ZnCd3Mg2Te6 (space group #21) | DFT (PBE) | unit cell volume 826.8 Å³ | number of atoms in the cell 24 | volume per atom 34.45 Å³
CaAuGe (space group P-6m2) | r2SCAN meta-GGA | unit cell volume (Z = 1) 64.57 Å³
Al6WTi (space group #123) | DFT (PBEsol) | unit cell volume 120.8 Å³ | number of formula units Z 1
SiO2 (space group P-3m1) | rev-vdW-DF2 | unit cell volume (Z = 1) 28.62 Å³
Cu2La2O5 (space group #12) | SevenNet-0 (machine-learned potential) | unit cell volume 256.6 Å³ | number of formula units Z 2
SrPb2N2 (space group P-3m1) | DFT (PBEsol) | unit cell volume 100.6 Å³ | number of formula units Z 1 | volume per atom 20.12 Å³
RuTi2Sr3O9 (space group #123) | DFT (PBEsol) (remark: doubtful) | unit cell volume (15 atoms) 176.8 Å³
strontium tetrahydroborate (space group #148) | r2SCAN meta-GGA | unit cell volume (hexagonal axes) 336.9 Å³ | number of formula units Z 3 | volume per atom 10.21 Å³
Co2Ta (space group #227) | HSEsol (remark: doubtful) | unit cell volume (24 atoms) 309.4 Å³ | volume per atom 12.89 Å³
ScOI (space group C2/m) | r²SCAN+rVV10 | unit cell volume (Z = 8) 534.7 Å³
CuGeAl2Se5 (space group #156) | rev-vdW-DF2 | unit cell volume (Z = 1) 184.6 Å³
NbTaVC3 (space group #99) | AM05 | unit cell volume (12 atoms) 124.5 Å³
silver chromium disulfide (space group #166) | DFT (PBEsol) | unit cell volume (hexagonal axes, Z = 3) 222.5 Å³
MgRb2SbI (space group #129) | optB86b-vdW | unit cell volume 392.5 Å³ | number of atoms in the cell 10 | volume per atom 39.25 Å³
SnSi3C2Ge2 (space group #156) | PET-OMat-S (machine-learned potential) | unit cell volume (8 atoms) 138.7 Å³
zeta-Ta4C3 (space group #166) | r2SCAN meta-GGA | unit cell volume (hexagonal axes, 21 atoms) 257.9 Å³